{"formula": "RbMgMoCl6", "sg": "P312", "xc": "r2SCAN+U+rVV10", "formation energy [eV atom⁻¹]": -1.82}